Task: estimate the PBE result for AlOSc (space group No. 129).
Answer: total spin moment 0.00 μB/formula unit

Q: What does r2SCAN give for Ca3N2 (space group C2/m)?
A: The net magnetic moment is 0.00 μB/formula unit.

Q: What does r2SCAN give for AlInLa14 (space group No. 123)?
A: The total spin moment per formula unit is 0.00 μB.

Task: estimate the PBEsol result for BaCaO6Ru2 (space group No. 121) (remark: another spin order may be lower).
Answer: total spin moment per formula unit 3.69 μB

Task: estimate the r2SCAN result for LiSbY (space group No. 194).
Answer: total spin moment 0.00 μB per formula unit

Task: estimate the PBEsol+SOC result for BeMn3Te4 (space group P-4m2) (remark: not the ground state).
Answer: net magnetic moment 14.88 μB/formula unit

Task: estimate the r2SCAN result for LiGdNiPb (space group F-43m).
Answer: net moment per formula unit 0.00 μB

Q: What does PBE+U give for CoCs4Ge2O7 (space group No. 2) (remark: another spin order may be lower)?
A: The total magnetic moment per formula unit is 3.00 μB.

Task: estimate the r2SCAN+U result for AuCo3O6 (space group No. 194).
Answer: net moment 0.00 μB/formula unit

Task: estimate the r2SCAN+U+rVV10 result for CoGaBrCl4 (space group P-1).
Answer: net magnetic moment 0.00 μB/formula unit

Task: estimate the r2SCAN result for LaMn4Ni3O12 (space group No. 1) (remark: the magnetic order is undecided).
Answer: net magnetic moment 0.00 μB per formula unit

Task: estimate the r2SCAN result for V2CrS6 (space group C2/m) (remark: another spin order may be lower).
Answer: net magnetic moment 4.12 μB per formula unit

Task: estimate the PBEsol result for Cl6CuFeK2 (space group No. 123) (remark: another spin order may be lower).
Answer: total magnetic moment 4.40 μB per formula unit

Q: What does LAK give for Ni3O6Te (space group No. 146) (remark: in its own antiferromagnetic order)?
A: The magnetic moment is 0.00 μB/formula unit.

Q: What does r2SCAN give for Ag2Sc (space group No. 139)?
A: The total magnetic moment per formula unit is 0.00 μB.

Task: estimate the r2SCAN result for LaSbZr (space group No. 139).
Answer: total spin moment per formula unit 0.00 μB

Q: What does r2SCAN give for F2GdSe2Y (space group No. 99)?
A: The magnetic moment is 0.00 μB per formula unit.

Q: What does PBEsol give for MoSSe3V (space group No. 156) (remark: another spin order may be lower)?
A: The magnetic moment per formula unit is 0.86 μB.

Task: estimate the PBE+D3(BJ) result for ReS4Ti (space group No. 187).
Answer: net magnetic moment 0.48 μB/formula unit

Task: estimate the HSE06 result for Al2Li2O6Si (space group No. 9).
Answer: magnetic moment per formula unit 0.00 μB

Task: estimate the r2SCAN result for NaSbSr (space group No. 216).
Answer: total magnetic moment 0.00 μB/formula unit

Task: estimate the r2SCAN+rVV10 result for Nb2Se8TaW (space group No. 44).
Answer: magnetic moment 0.00 μB per formula unit

Task: estimate the r2SCAN result for AcAu2Cd4 (space group No. 136).
Answer: magnetic moment per formula unit 0.00 μB

Task: estimate the r2SCAN+rVV10 result for As3BaCuU (space group No. 63).
Answer: total spin moment 0.00 μB per formula unit